DFT results

crystal  symmetry  method  real part of the dielectric function at 633 nm  optical dielectric constant (imaginary part, 633 nm)
monoclinic CaY2HfAs4  P2/m  r2SCAN meta-GGA  9.3  12
monoclinic PtZn2Ga8  C2/m  r2SCAN meta-GGA  -14  34
tetragonal TbCo2B2  I4/mmm  r2SCAN meta-GGA  2.6  16
tetragonal HfCuAl5  P4/mmm  r2SCAN meta-GGA  -3.1  22
hexagonal CmNi2Pt3  P6/mmm  r2SCAN meta-GGA  -8.4  20
tetragonal BaIrSnGe2  I4mm  r2SCAN meta-GGA  -2.8  11
tetragonal Zr4CuP  P4/mcc  r2SCAN meta-GGA  -2.7  23
Hf3Zr3CuSb2  P-62m  r2SCAN meta-GGA  4.6  19
tetragonal La2Cu3AuGe4  P-4m2  r2SCAN meta-GGA  3.0  20
BaSrCu2  P-6m2  r2SCAN+rVV10  -9.6  7.5
monoclinic La5Ni2Cu5  C2/m  r2SCAN meta-GGA  -5.7  15
tetragonal Sr2Cu3SnGe4  P-4m2  r2SCAN meta-GGA  2.4  19